DFT results

tetragonal Y2Cr2O7 [I41/a] by r²SCAN+U -> Curie temperature 188 K, mean field temperature 268 K, Curie Weiss temperature 268 K, magnon bandwidth 95 meV, spin wave stiffness 171 meV Å², exchange stiffness 2.2 pJ/m
rhombohedral Fr2LiMn3F12 [R-3] by r²SCAN+U -> Curie temperature 22 K, mean field temperature 40 K, Curie Weiss temperature 40 K, magnon bandwidth 7.8 meV, spin wave stiffness 9.7 meV Å², exchange stiffness 0.16 pJ/m
Ca11Fe2N10 [Cm] by DFT (r2SCAN) -> Curie temperature 9.3 K, mean field temperature 13 K, Curie Weiss temperature 6.0 K, magnon bandwidth 5.0 meV
cubic CaNi7O12 [Im-3] by DFT (r2SCAN) -> Curie temperature 450 K, mean field temperature 632 K, Curie Weiss temperature 293 K, magnon bandwidth 1020 meV
cubic LaScZn2 [Fm-3m] by DFT (r2SCAN) -> Curie temperature 34 K, mean field temperature 39 K, Curie Weiss temperature 39 K, magnon bandwidth 65 meV
MgMnO4 [C2221] by DFT (r2SCAN) -> Curie temperature 214 K, mean field temperature 281 K, Curie Weiss temperature 281 K, magnon bandwidth 235 meV
orthorhombic Cr2ZrTaO8 [Cmmm] by DFT (r2SCAN) -> Curie temperature 291 K, mean field temperature 440 K, Curie Weiss temperature 440 K, magnon bandwidth 159 meV
trigonal NaMgCrF6 [P-31c] by r²SCAN+U -> Curie temperature 0.35 K, mean field temperature 0.43 K, Curie Weiss temperature 0.43 K, magnon bandwidth 0.10 meV, spin wave stiffness 0.37 meV Å², exchange stiffness 0.00 pJ/m
AgCu3V4O12 [Im-3] by DFT (r2SCAN) -> Curie temperature 294 K, mean field temperature 362 K, Curie Weiss temperature 362 K
monoclinic Ca2RhIrO6 [C2/m] by DFT (r2SCAN) -> Curie temperature 90 K, mean field temperature 236 K, Curie Weiss temperature 205 K, magnon bandwidth 329 meV